formula; symmetry; method; result
Sr3Pd2Sb4; C2/m; r2SCAN+rVV10; "n(Pd 4d) per atom summed over filled states 9.5; Pd 4d-band center vs. E_F (occupied states) -3.12 eV; n(Sb 5s) per atom summed over filled states 1.7; Sb 5s-band center vs. E_F (occupied states) -9.55 eV; n(Sb 5p) per atom summed over filled states 4.0; Sb 5p-band center vs. E_F (occupied states) -2.88 eV"
Mg3PtGa3Si2; P-62m; DFT (r2SCAN); "n(Si 3p) per atom summed over filled states 3.6; Si 3p-band center vs. E_F (occupied states) -3.13 eV"
La5Sn3N; C2/m; DFT (r2SCAN); "n(Sn 5p) per atom summed over filled states 3.0; Sn 5p-band center vs. E_F (occupied states) -1.28 eV; n(N 2p) per atom summed over filled states 4.0; N 2p-band center vs. E_F (occupied states) -2.66 eV"
SrCd2Ge2; I4/mmm; DFT (r2SCAN); "n(Cd 4d) per atom summed over filled states 10; Cd 4d-band center vs. E_F (occupied states) -9.65 eV; n(Ge 4s) per atom summed over filled states 1.7; Ge 4s-band center vs. E_F (occupied states) -8.90 eV; n(Ge 4p) per atom summed over filled states 3.8; Ge 4p-band center vs. E_F (occupied states) -3.02 eV"
RbKRuCl6; P312; r2SCAN+rVV10; "n(Cl 3p) per atom summed over filled states 5.5; VBM-referenced center of mass of the occupied Cl 3p partial DOS -2.54 eV"
Ba2Pd5As4; Fmmm; DFT (r2SCAN); "n(Ba 5p) per atom summed over filled states 6.0; Ba 5p-band center vs. E_F (occupied states) -13.90 eV; n(Pd 4d) per atom summed over filled states 9.3; Pd 4d-band center vs. E_F (occupied states) -3.22 eV; n(As 4s) per atom summed over filled states 1.7; As 4s-band center vs. E_F (occupied states) -11.42 eV"
Sc3OsC4; C2/m; DFT (r2SCAN); "n(Sc 3d) per atom summed over filled states 1.8; Sc 3d-band center vs. E_F (occupied states) -3.27 eV; n(Os 5d) per atom summed over filled states 6.8; Os 5d-band center vs. E_F (occupied states) -3.24 eV; n(C 2p) per atom summed over filled states 3.3; C 2p-band center vs. E_F (occupied states) -4.78 eV"
RbK3Pt2As2; Pm; r2SCAN+rVV10; "n(Rb 4p) per atom summed over filled states 6.0; Rb 4p-band center vs. E_F (occupied states) -12.16 eV; n(K 3p) per atom summed over filled states 6.0; K 3p-band center vs. E_F (occupied states) -14.95 eV; n(Pt 5d) per atom summed over filled states 9.1; Pt 5d-band center vs. E_F (occupied states) -2.52 eV"
Sr7CaCo4Fe4O24; R3m; r2SCAN+U; "n(Co 3d) per atom summed over filled states 6.7; Co 3d-band center vs. E_F (occupied states) -5.23 eV; n(Fe 3d) per atom summed over filled states 5.6; Fe 3d-band center vs. E_F (occupied states) -6.02 eV; n(O 2p) per atom summed over filled states 5.1; O 2p-band center vs. E_F (occupied states) -2.60 eV"
Zr4AuInC2; P-6m2; DFT (r2SCAN); "n(Zr 4d) per atom summed over filled states 2.9; Zr 4d-band center vs. E_F (occupied states) -2.54 eV; n(Au 5d) per atom summed over filled states 9.6; Au 5d-band center vs. E_F (occupied states) -4.78 eV; n(In 5s) per atom summed over filled states 1.2; In 5s-band center vs. E_F (occupied states) -5.21 eV"
PtSi64; R-3m; DFT (r2SCAN); "n(Pt 5d) per atom summed over filled states 9.1; VBM-referenced center of mass of the occupied Pt 5d partial DOS -4.19 eV; n(Si 3p) per atom summed over filled states 2.8; VBM-referenced center of mass of the occupied Si 3p partial DOS -3.89 eV"
Ba2AgInO4; P4/mmm; DFT (r2SCAN); "n(In 5p) per atom summed over filled states 0.7; VBM-referenced center of mass of the occupied In 5p partial DOS -3.58 eV; n(O 2p) per atom summed over filled states 5.2; VBM-referenced center of mass of the occupied O 2p partial DOS -1.98 eV"
Rh5Zn; C2/m; DFT (r2SCAN); "n(Rh 4d) per atom summed over filled states 8.2; Rh 4d-band center vs. E_F (occupied states) -2.87 eV; n(Zn 3d) per atom summed over filled states 10; Zn 3d-band center vs. E_F (occupied states) -7.14 eV"
LaRhSi3; I4mm; DFT (r2SCAN); "n(La 5d) per atom summed over filled states 2.3; La 5d-band center vs. E_F (occupied states) -3.32 eV; n(La 4f) per atom summed over filled states 0.2; La 4f-band center vs. E_F (occupied states) -1.97 eV; n(Rh 4d) per atom summed over filled states 8.4; Rh 4d-band center vs. E_F (occupied states) -3.48 eV"
Mn2Pd9Cu; P4/mmm; DFT (r2SCAN); "n(Mn 3d) per atom summed over filled states 5.4; Mn 3d-band center vs. E_F (occupied states) -2.92 eV; n(Pd 4d) per atom summed over filled states 9.4; Pd 4d-band center vs. E_F (occupied states) -2.69 eV; n(Cu 3d) per atom summed over filled states 9.8; Cu 3d-band center vs. E_F (occupied states) -2.13 eV"
Na2SrV2O7; R32; DFT (r2SCAN); "n(V 3d) per atom summed over filled states 3.0; VBM-referenced center of mass of the occupied V 3d partial DOS -2.65 eV; n(O 2p) per atom summed over filled states 4.9; VBM-referenced center of mass of the occupied O 2p partial DOS -1.58 eV"
LaCo2SbN; Cmcm; DFT (r2SCAN); "n(La 5d) per atom summed over filled states 2.0; La 5d-band center vs. E_F (occupied states) -3.02 eV; n(La 4f) per atom summed over filled states 0.2; La 4f-band center vs. E_F (occupied states) -1.95 eV; n(Co 3d) per atom summed over filled states 7.8; Co 3d-band center vs. E_F (occupied states) -2.05 eV"
Ba2AlSn2F11; P32; DFT (r2SCAN); "n(Sn 5p) per atom summed over filled states 0.9; VBM-referenced center of mass of the occupied Sn 5p partial DOS -3.16 eV; n(F 2p) per atom summed over filled states 5.7; VBM-referenced center of mass of the occupied F 2p partial DOS -3.61 eV"
CaPtSn; P-62m; DFT (r2SCAN); "n(Pt 5d) per atom summed over filled states 9.3; Pt 5d-band center vs. E_F (occupied states) -3.32 eV; n(Sn 5s) per atom summed over filled states 1.6; Sn 5s-band center vs. E_F (occupied states) -7.54 eV; n(Sn 5p) per atom summed over filled states 3.1; Sn 5p-band center vs. E_F (occupied states) -3.01 eV"
BaAu2Zn4; Pnma; DFT (r2SCAN); "n(Ba 5p) per atom summed over filled states 6.0; Ba 5p-band center vs. E_F (occupied states) -13.63 eV; n(Au 5d) per atom summed over filled states 9.8; Au 5d-band center vs. E_F (occupied states) -4.94 eV; n(Zn 3d) per atom summed over filled states 10; Zn 3d-band center vs. E_F (occupied states) -7.48 eV"
Sc3Ni4Zn; R-3m; DFT (r2SCAN); "n(Sc 3d) per atom summed over filled states 2.0; Sc 3d-band center vs. E_F (occupied states) -2.25 eV; n(Ni 3d) per atom summed over filled states 8.9; Ni 3d-band center vs. E_F (occupied states) -2.03 eV; n(Zn 3d) per atom summed over filled states 10; Zn 3d-band center vs. E_F (occupied states) -7.13 eV"
CaRh2Ga5; Immm; DFT (r2SCAN); "n(Rh 4d) per atom summed over filled states 8.4; Rh 4d-band center vs. E_F (occupied states) -2.80 eV; n(Ga 4s) per atom summed over filled states 1.1; Ga 4s-band center vs. E_F (occupied states) -6.53 eV; n(Ga 4p) per atom summed over filled states 2.1; Ga 4p-band center vs. E_F (occupied states) -3.57 eV"
KMgAsTe3; P21/m; r2SCAN+rVV10; "n(K 3p) per atom summed over filled states 6.0; VBM-referenced center of mass of the occupied K 3p partial DOS -13.95 eV; n(As 4s) per atom summed over filled states 1.9; VBM-referenced center of mass of the occupied As 4s partial DOS -10.08 eV; n(As 4p) per atom summed over filled states 2.9; VBM-referenced center of mass of the occupied As 4p partial DOS -3.53 eV"
KCoTc2O8; P-3; r2SCAN+U; "n(O 2p) per atom summed over filled states 4.8; O 2p-band center vs. E_F (occupied states) -5.42 eV"
C26H20N2O2S4; P-1; r2SCAN+rVV10; "n(C 2p) per atom summed over filled states 2.7; VBM-referenced center of mass of the occupied C 2p partial DOS -5.39 eV; n(H 1s) per atom summed over filled states 0.7; VBM-referenced center of mass of the occupied H 1s partial DOS -5.82 eV; n(O 2p) per atom summed over filled states 4.6; VBM-referenced center of mass of the occupied O 2p partial DOS -4.58 eV"
LaVSe4; P-1; r2SCAN+rVV10; "n(La 5d) per atom summed over filled states 1.8; n(La 4f) per atom summed over filled states 0.2; VBM-referenced center of mass of the occupied La 4f partial DOS -1.33 eV; n(V 3d) per atom summed over filled states 3.8; VBM-referenced center of mass of the occupied V 3d partial DOS -2.21 eV; n(Se 4p) per atom summed over filled states 4.5"
In15Bi; P-6m2; DFT (r2SCAN); "n(Bi 6p) per atom summed over filled states 3.0; Bi 6p-band center vs. E_F (occupied states) -2.85 eV"
Ge2Ta2O7; Cmc21; DFT (r2SCAN); "n(O 2p) per atom summed over filled states 4.9; VBM-referenced center of mass of the occupied O 2p partial DOS -3.58 eV"
Cu2PtSe4; Imma; DFT (r2SCAN); "n(Cu 3d) per atom summed over filled states 9.6; Cu 3d-band center vs. E_F (occupied states) -2.77 eV; n(Pt 5d) per atom summed over filled states 8.4; Pt 5d-band center vs. E_F (occupied states) -4.18 eV; n(Se 4p) per atom summed over filled states 4.5; Se 4p-band center vs. E_F (occupied states) -3.53 eV"
clinopyroxene LiFeSi2O6; C2/c; r2SCAN+U; "n(Fe 3d) per atom summed over filled states 5.6; VBM-referenced center of mass of the occupied Fe 3d partial DOS -5.56 eV; n(Si 3p) per atom summed over filled states 0.9; VBM-referenced center of mass of the occupied Si 3p partial DOS -4.66 eV; n(O 2p) per atom summed over filled states 5.2; VBM-referenced center of mass of the occupied O 2p partial DOS -2.84 eV"
Pd2AuSn4; R-3m; DFT (r2SCAN); "n(Sn 5p) per atom summed over filled states 2.5; Sn 5p-band center vs. E_F (occupied states) -3.44 eV"
K2Mg3SiP4; C222; DFT (r2SCAN); "n(K 3p) per atom summed over filled states 6.0; VBM-referenced center of mass of the occupied K 3p partial DOS -14.30 eV; n(Si 3p) per atom summed over filled states 2.5; n(P 3p) per atom summed over filled states 4.5; VBM-referenced center of mass of the occupied P 3p partial DOS -1.95 eV"